{"compound": "monoclinic NiH2I2", "space_group": "C2/m", "method": "r2SCAN+U+rVV10", "conduction-band effective mass [mₑ]": 3.30}
{"compound": "monoclinic Au4InSb", "space_group": "P2/c", "method": "r²SCAN", "size of the Sb NMR quadrupolar coupling CQ [MHz]": 95.0, "highest-frequency Sb NQR line [MHz]": 26.8}
{"compound": "orthorhombic Hf4N", "space_group": "Cmce", "method": "r2SCAN+rVV10", "volumetric mass density [g/cc]": 13.21, "formation energy ΔEcp relative to the most competing phases [meV per atom]": 4, "cohesive energy [eV per atom]": 7.23, "DOS at EF [per eV per atom]": 0.44}
{"compound": "Cr (110) [Im-3m]/W (100) [Im-3m] junction, fit 3", "method": "r2SCAN+rVV10", "work per unit area to separate the interface into two free surfaces [J m⁻²]": 4.96, "shortest nearest-neighbor distance across the interface [angstrom]": 2.49, "ΔΦ (Cr relative to W) [eV]": 0.367}
{"compound": "KPdPS4", "space_group": "P42/mnm", "method": "r2SCAN+rVV10", "energy spacing of the two uppermost valence bands [eV]": 0.00}
{"compound": "rhombohedral ScIrF6", "space_group": "R-3", "method": "r2SCAN + SOC", "r²SCAN bandgap including SOC [eV]": 2.21}
{"compound": "monoclinic C13H11CdCl2NO5", "space_group": "P2_1", "method": "r2SCAN+rVV10", "electron DOS effective mass [mₑ]": 8.8, "conduction-band effective DOS at 300 K [cm^-3]": 6.6e+20, "energy offset of the second conduction band from the first [eV]": 0.00, "effective mass of holes [mₑ]": 14, "m*_DOS,h [mₑ]": 10, "effective valence band density of states (300 K) [cm^-3]": 7.9e+20}
{"compound": "Sr2LaSi6", "space_group": "P6/mmm", "method": "r²SCAN", "spectral reflectance R(λ) at 450 nm [%]": 37, "spectral reflectance R(λ) at 550 nm [%]": 57, "spectral reflectance R(λ) at 633 nm [%]": 66, "spectral reflectance R(λ) at 650 nm [%]": 68}